Simulation summary

L12 ScPt₃ [Pm3̄m] was studied in PBEsol + SOC, where its relative increase in electrical resistivity with temperature at 300 K equals 0.35 % per K, its specific electrical resistance at 77 K equals 3.0 micro-ohm cm, its lowest 8 nm nanowire resistivity among the three axes at 300 K equals 27 micro-ohm cm, its current-weighted electron mean free path at 300 K equals 8.5 nm, its Drude momentum relaxation time at 300 K equals 14 fs and its Wiedemann–Franz electronic thermal conductivity at 300 K equals 43 W m-1 K-1. Ca₄SbAs [P4/mmm] was studied in HSE06, where its minimum optical phonon frequency ω_min at the Γ point (imaginary modes negative) equals 98.42 cm^-1. Ti5WGa2 [I4/mmm] was studied in PET-OMat-S (machine-learned potential), where its minimum optical phonon frequency ω_min at the Γ point (imaginary modes negative) equals 99.69 cm^-1. MgPd₂Al [P4/mmm] was studied in r2SCAN, where its ⟨q_Bader⟩(Mg) equals 1.61 e, its ⟨q_Bader⟩(Pd) equals -1.59 e and its ⟨q_Bader⟩(Al) equals 1.58 e. WCr₃Al₂C₂ [P3m1] was studied in r2SCAN, where its minimum optical phonon frequency ω_min at the Γ point (imaginary modes negative) equals 84.48 cm^-1. Within r2SCAN, Ca₂V₂O₇ [C2/m] is found to have an average on-site force constant of Ca of 123 N/m, an average on-site force constant of V of 795 N/m and an average on-site force constant of O of 245 N/m. Ti₄Ta₂In₃C₃ [C2/c] was studied in r2SCAN, where its total DOS at the Fermi energy calculated with SOC equals 0.43 per eV per atom. Within r2SCAN+rVV10, K₃Bi₃HfSe₈ [R3̄m] (calculated at 300 K) is found to have a cubic anharmonic force as a percentage of the harmonic force at classical thermal displacements of 21, a % of heat-carrying phonon scattering from 4ph processes of 7 and a percentage of lattice thermal conductivity from wave-like tunnelling of 19. Cd₄SSe₂Te [R3m] was studied in r2SCAN, where its D(E) averaged from about 0.2 eV below to about 0.2 eV above EF equals 0.135 states/eV per atom. A Li_{Mg} center in karrooite (MgTi₂O₅) [Cmcm] was studied in r2SCAN with HSE06 band edges (remark: further charges may be stable), where its emission FWHM at 300 K for electron capture in charge state 0 equals 0.80 eV. Within r2SCAN, Cu₃Mn₃S₈ [R3̄m] is found to have a cell volume per atom of 16.9 Å^3/atom. TaFe4Cd [F-43m] was studied in HSE06, where its total magnetic moment per atom equals 1.49 μB per atom. Within r2SCAN, VO2F [P21/c] is found to have a shear modulus of 22 GPa and a Young's modulus of elasticity of 46 GPa. Within r2SCAN+U, ZnCrAsO₆ [P4₂nm] is found to have a bulk modulus K of 210 GPa. La2Co4Cu5Ag [Pmmm] (double counting: fixed, bands: pbesol, kelvin: 600) was studied in PBEsol+DMFT at 600 K with a fixed double counting, where its spectral weight on magnetic ions normalised to the total at the poorer edge of the DMFT energy gap, assigned 0 if there is no gap or a broad band sets it equals 0.00 %. Li2Tl3Br5 [Immm] was studied in HSE06, where its calculated band-gap energy equals 3.33 eV. Within r2SCAN, Li₂TlBi [Fm3̄m] is found to have a 6p orbital population per Bi atom (occupied states) of 3.9 and an occupied Bi 6p band centre relative to the VBM of -1.89 eV. Mg₂Au₂Ga [Immm] (under biaxial strain of +1% in the (010) plane) was studied in BLYP (remark: doubtful: it relaxed to a cell whose proportions differ from the given one's by over 8%), where its D(E) averaged from about 0.2 eV below to about 0.2 eV above EF equals 0.312 states/eV per atom, its ΔE vs. the undeformed cell equals 0.072 meV atom⁻¹ and its average of the two in-plane principal stresses (tension taken as positive) equals 0.254 GPa. a rhombohedral Th₃N₄(0001)/hexagonal MoTe₂(0001) junction was studied in r2SCAN+rVV10, where its work per unit area to separate the interface into two free surfaces equals 0.477 J/m², its shortest distance across the interface equals 3.31 angstrom and its interface dipole (ID) equals -0.134 eV. Within r2SCAN, Y₂Ru₃Rh [R3̄m] is found to have an ε1 at 633 nm of -17 and an imaginary part of the relative permittivity at 633 nm of 36. CeZrN₂Te [P2₁/m] was studied in r2SCAN shifted to the HSE06 gap, where its calculated absorption onset relative to the band gap equals 0.06 eV, its E_onset (direct absorption, α = 10/μm) equals 1.77 eV, its direct absorption coefficient at 589 nm equals 19 per μm and its theoretical maximum power conversion efficiency of a 0.5 μm thick solar cell from direct absorption equals 30.8 %. α-YSF was studied in r2SCAN, where its F_vib including zero-point energy at 50 K equals 43 meV atom⁻¹, its F_vib including zero-point energy at 100 K equals 41 meV atom⁻¹, its F_vib including zero-point energy at 200 K equals 29 meV atom⁻¹, its F_vib including zero-point energy at 298 K equals 7 meV atom⁻¹, its F_vib including zero-point energy at 600 K equals -101 meV atom⁻¹ and its F_vib including zero-point energy at 1000 K equals -303 meV atom⁻¹. Within r2SCAN, ScCrGe₂ [Pbam] is found to have a total magnetic moment per atom of 0.00 μB per atom. Within r2SCAN, V₂CoIr₂CuAl₂ [P4̄m2] is found to have an electric field gradient asymmetry η at the copper nucleus of 0.00, a modulus of the copper nuclear quadrupole coupling e²Qq/h of 0.967 MHz, a highest NQR transition frequency for Cu of 0.483 MHz, an electric field gradient Vzz at Al of -0.29 ×10²¹ V/m², an electric field gradient asymmetry η at the aluminum nucleus of 0.95 and a modulus of the aluminum nuclear quadrupole coupling e²Qq/h of 1.03 MHz. La₃BiO₇ [Cmcm] was studied in AMSET without the carriers' screening of phonons (r2SCAN's bands fitted to HSE06's, with spin-orbit coupling), where its Fröhlich scattering fraction for holes in the impurity-free crystal at 900 K equals 99 %, its AMSET peak σS² along the most favorable axis divided by σS² along the least favorable axis at equal p-type doping and 900 K equals 2.5, its doping-optimised p-type AMSET power factor along the most favourable axis at 900 K equals 1.6 μW/(cm K²), its electrical conductivity σ computed with AMSET for 10¹⁹ cm⁻³ hole doping at 900 K equals 0.00 S/cm and its AMSET carrier mobility at a p-type doping level of 10¹⁹ cm⁻³ and T = 900 K equals 0.0 cm2/V·s. The random-alloy phase of MnₓSc₁₋ₓCoSi (x = 0.5) [Pnma] was studied in r2SCAN, where its ΔH_mix equals 38.5 meV atom⁻¹, its Ω (regular solution model) equals 0.462 eV per shared site, its ρ equals 5.69 g cm⁻³ and its relative volume of mixing ΔV_mix/V_Vegard equals 0.8 %. Within r2SCAN+rVV10, a β-Ta₂N(101̄0)/tetragonal Sr₃SiO₅(110) junction (remark: this method failed a lab check: work of separation) is found to have a work per unit area to separate the interface into two free surfaces of 2.09 J/m². Within PET-MAD-S 1.6 (machine-learned potential), Cd2Pb2ZnSe5 [R3m] (remark: without LO-TO splitting) is found to have a top zone-centre optical mode of 203 cm^-1. Within r2SCAN, NaCuScCl₅ [C2/c] is found to have an energy above the convex hull of 35 meV atom⁻¹, an atomization energy per atom of 3.80 eV/atom and a ρ of 2.66 g cm⁻³. Within r2SCAN, NaLiAu2Pb2Te4 [P2] (-3% uniaxial strain along [100], other dimensions held) is found to have a minimum optical phonon frequency ω_min at the Γ point (imaginary modes negative) of 23.92 cm^-1. Within r2SCAN, Ba2Pt4GaGe3 [P-4m2] is found to have an imaginary part of the interband dielectric function at 0.5 eV of 68, an imaginary part of the interband dielectric function at 0.75 eV of 49, an imaginary part of the interband dielectric function at 1 eV of 32, an imaginary part of the interband dielectric function at 1.25 eV of 25, an imaginary part of the interband dielectric function at 1.5 eV of 22 and an imaginary part of the interband dielectric function at 2 eV of 13. InGeS₃ [P3̄1m] was studied in PET-MAD-S 1.6+D3(BJ) (machine-learned potential), where its elastic constant C44 equals 25.68 GPa, its ν_VRH equals 0.280, its longitudinal sound velocity vl (polycrystalline) equals 4.832 km/s, its polycrystalline shear wave velocity equals 2.673 km/s and its Debye temperature derived from elastic moduli equals 312.6 K.